Calculated properties

formula & symmetry & case & theory & remark & result \\
\hline
C12H10MgO5S & C2/c & (11-1) surface, ending in H (out of CH3) over H, half a plane of H, C, O, CO, CH2 (out of CH3) and MgH3, from the bulk band edges & hybrid DFT (HSE06) & - & surface ionization energy 5.60 eV \\
Y$_{2}$Pt$_{4}$Ga$_{3}$Sn & P$\bar{4}$m2 & - & DFT (r2SCAN) & - & shear modulus 41.5 GPa; Young's modulus 113 GPa; Poisson ratio 0.37; density 11.3 g/cm³; hydrostatic bulk modulus 140 GPa; universal anisotropy index 0.55 \\
VWRuPt & Pmmm & - & DFT (r2SCAN) & - & field gradient Vzz (V) 2.45 ×10²¹ V/m²; field gradient's asymmetry (V) 0.52; quadrupole coupling size (V) 3.08 MHz; highest NQR line (V) 0.641 MHz; field gradient Vzz (W) -1.55 ×10²¹ V/m² \\
SrCd2 & - & (110) film, about 11 Å thick, with Mg for the outermost Cd & DFT (r2SCAN) & - & calculated band gap 0.00 eV \\
CaRuO$_{4}$ & Pbcn & 600 K & DFT (r2SCAN) & - & median free path (heat carriers) 3.0 nm; median speed (heat carriers) 2.2 km/s; median lifetime (heat carriers) 1.4 ps \\
MgHg$_{2}$Zn$_{3}$Te$_{6}$ & P3m1 & -3.6% biaxial strain parallel to (10$\bar{1}$0), zero out-of-plane strain & DFT-PBEsol & - & hole mass (harmonic mean over directions) 0.180 m_e; energy relative to the unstrained cell 28.33 meV/atom; mean in-plane stress, positive in tension -4.227 GPa \\
Cr$_{2}$NiRh & P4/mmm & - & DFT (r2SCAN) & - & states at the Fermi level per eV per atom of its element (Cr 3d) 0.81; states at the Fermi level per eV per atom of its element (Ni 3d) 0.48; states at the Fermi level per eV per atom of its element (Rh 4d) 0.62 \\
monolayer BiOI contacted by VS$_{2}$ & - & - & r2SCAN+rVV10 & - & unrelaxed work of separation 0.264 J/m²; spacing 3.38 Å; work function of the contact 5.67 eV \\
HfSn(210) slab & P2$_{1}$3 & - & DFT-PBEsol & - & work function 4.18 eV \\
Ge2O3(SO4) & Pmn21 & - & r2SCAN+rVV10 and r2SCAN & - & electron Frohlich coupling 2.28; electron polaron binding 137 meV; electron polaron mass 0.87 m_e; hole Frohlich coupling 16.1; mean longitudinal polar phonon 58 meV \\
IrWSe4 & Cm & - & hybrid DFT (HSE06) & - & calculated layer band gap 1.39 eV \\
Au$_{4}$Zn(10$\bar{1}$1) slab & R$\bar{3}$m & t$_{film}$ = 7.5 Å & hybrid DFT (HSE06) & - & calculated band gap 0.00 eV \\
zinc phosphorus trisulfide & C2/m & structure relaxed with r2SCAN+rVV10 & QSGW & - & calculated least direct gap 4.41 eV \\
La$_{2}$YRhPd$_{2}$Sn$_{3}$ & Amm2 & - & MACE-MPA-0 (machine-learned potential) & without LO-TO splitting & top optical phonon 177 cm⁻¹ \\
Ni$_{2}$S & C2/c & - & DFT (r2SCAN) & - & field gradient Vzz (Ni) -6.15 ×10²¹ V/m²; field gradient's asymmetry (Ni) 0.30; quadrupole coupling size (Ni) 24.1 MHz; highest NQR line (Ni) 12.2 MHz; field gradient Vzz (S) -3.61 ×10²¹ V/m²; field gradient's asymmetry (S) 0.31 \\
RhCu$_{2}$Zn$_{4}$ & Cmmm & - & DFT (r2SCAN) & - & bulk modulus 127 GPa \\
BiNbO4 & P-1 & - & r2SCAN for the defects, against the other code's G0W0 band edges & - & p-type doping limit above G0W0's valence-band top 1.42 eV \\
Ba2Au4InSi3 & P-4m2 & - & hybrid DFT (HSE06) & without LO-TO splitting & top optical phonon 274 cm⁻¹ \\
Si$_{2}$BAs & P$\bar{4}$2c & - & DFT (r2SCAN) & - & volume 16.3 Å³ per atom \\
CdNiPuO$_{6}$ & C2/c & - & hybrid DFT (HSE06) & - & sizes of the largest moments within atomic spheres (Pu) 1.30 μB; sizes of the largest moments within atomic spheres (Ni) 0.88 μB; sizes of the largest moments within atomic spheres (O) 0.18 μB \\
rhombohedral Sb(0001) on top of scheelite CaWO$_{4}$(001) & - & - & r2SCAN+rVV10 & this method failed a lab check: work of separation & work of separation 0.291 J/m² \\
Na$_{3}$Ca$_{2}$NbSe$_{6}$ & C2/m & - & r2SCAN+rVV10 & - & energy above hull 29 meV/atom; cohesive energy 4.09 eV/atom; density 4.10 g/cm³ \\
Al2Te2Se & Imm2 & - & r2SCAN+rVV10 & - & energy of formation -0.67 eV per atom \\
a-Se$_{69}$Ge$_{26}$Si$_{5}$ & - & - & r2SCAN+rVV10 & a learned potential made the glass; its conductivities tend to be high & Cahill-Pohl minimum thermal conductivity at 300 K 0.25 W/(m K); Cahill-Pohl minimum thermal conductivity at high temperature 0.26 W/(m K); longitudinal speed of sound 2.15 km/s; transverse speed of sound 1.19 km/s \\